DFT results

DFT (PBEsol) run on ScHfH4 (space group R-3m) finished: volume of the conventional unit cell (hexagonal axes) = 154.9 Å³, number of formula units Z = 3
r²SCAN+D4 run on Freon 116 (space group C2/m) finished: volume of the conventional unit cell (16 atoms) = 192.8 Å³
DFT (PBE) run on PtNi3Si4 (space group Pmc2_1) finished: volume of the conventional unit cell = 207.8 Å³, number of formula units Z = 2
DFT (PBEsol) run on Ru6Al4SiGe (space group C2/m) finished: volume of the conventional unit cell = 312.2 Å³, number of formula units Z = 2
HSE06 hybrid DFT run on HgZn3Se4 (space group I-42m) finished: volume of the conventional unit cell = 392.5 Å³, number of formula units Z = 2
r2SCAN meta-GGA run on V2GeP3 (space group Cm) finished: volume of the conventional unit cell = 172.6 Å³, number of formula units Z = 2
r2SCAN meta-GGA run on SrMg6Ge2 (space group P4/mmm) finished: volume of the conventional unit cell (9 atoms) = 207.9 Å³
r2SCAN meta-GGA run on strontium titanium trioxide (space group R3m) finished: volume of the conventional unit cell (hexagonal axes, Z = 3) = 179.4 Å³
DFT (PBEsol) run on rock-salt tantalum(IV) carbide finished: volume of the conventional unit cell = 87.48 Å³, number of atoms in the cell = 8, volume per atom = 10.93 Å³
MACE-MPA-0 (machine-learned potential) run on SnCdTe2 (space group R-3m) finished: volume of the conventional unit cell (hexagonal axes, 12 atoms) = 368.6 Å³
r²SCANh run on PbSb2O6 (space group P-31m) finished: volume of the conventional unit cell = 131.5 Å³, number of formula units Z = 1, volume per atom = 14.61 Å³
r²SCAN+rVV10 run on Fe(OH)Cl2·H2O (space group P1) finished: volume of the conventional unit cell (8 atoms) = 105.6 Å³
r2SCAN meta-GGA run on ZnIrAsO6 (space group P-31c) finished: volume of the conventional unit cell = 188.6 Å³, number of formula units Z = 2
SevenNet-0 (machine-learned potential) run on Mn2Ru4SiGe (space group P4/mmm) finished: volume of the conventional unit cell = 106.1 Å³, number of formula units Z = 1
DFT (PBEsol) run on V6RuCo (space group Pm-3) finished: volume of the conventional unit cell (8 atoms) = 100.9 Å³
MACE-MPA-0 (machine-learned potential) run on Sr2Ca2Sb2S (space group I4/mmm) finished: volume of the conventional unit cell = 467.5 Å³, number of atoms in the cell = 14
r2SCAN meta-GGA run on Sr6NiPt (space group P-31c) finished: volume of the conventional unit cell = 670.7 Å³, number of formula units Z = 2
r2SCAN meta-GGA run on B31 nickel monosilicide finished: volume of the conventional unit cell (Z = 4) = 95.12 Å³
rev-vdW-DF2 run on PtWS4 (space group R-3m) finished: volume of the conventional unit cell (hexagonal axes, Z = 3) = 345.4 Å³
r2SCAN meta-GGA run on SrNiRuGe2 (space group I-4m2) finished: volume of the conventional unit cell = 185.4 Å³, number of formula units Z = 2
PBE+D3(BJ) run on Hf5S6Se4 (space group P3m1) finished: volume of the conventional unit cell (15 atoms) = 339.0 Å³
r2SCAN meta-GGA run on NiPd9Sn2 (space group P4/mmm) finished: volume of the conventional unit cell = 185.2 Å³, number of formula units Z = 1
r2SCAN meta-GGA run on Ga4P3As (space group R-3m) finished: volume of the conventional unit cell (hexagonal axes) = 415.9 Å³, number of formula units Z = 3, volume per atom = 17.33 Å³
r²SCAN+rVV10 run on Cd4TeS3 (space group I-42m) finished: volume of the conventional unit cell = 434.6 Å³, number of formula units Z = 2
r²SCAN+rVV10 run on Ba4LaIn4Bi5 (space group P4nc) finished: volume of the conventional unit cell (Z = 2) = 986.4 Å³
r²SCAN+rVV10 run on NaICl2 (space group R-3m) finished: volume of the conventional unit cell (hexagonal axes) = 369.7 Å³, number of atoms in the cell = 12
r2SCAN meta-GGA run on Y2CSe (space group R-3m) finished: volume of the conventional unit cell (hexagonal axes, 12 atoms) = 242.5 Å³
r2SCAN meta-GGA run on NaAgGa2S4 (space group I-4) finished: volume of the conventional unit cell = 355.6 Å³, number of formula units Z = 2
r2SCAN meta-GGA run on K3SmEr2O6 (space group C2/m) finished: volume of the conventional unit cell (24 atoms) = 385.4 Å³
PET-OMAD-S (machine-learned potential) run on LiMoC2 (space group R-3m) finished: volume of the conventional unit cell (hexagonal axes, Z = 3) = 121.7 Å³
DFT (PBEsol) run on fcc iridium finished: volume of the conventional unit cell = 56.32 Å³, number of atoms in the cell = 4
DFT (PBE) run on gallium monophosphide (space group Pa-3) finished: volume of the conventional unit cell = 306.9 Å³, number of formula units Z = 8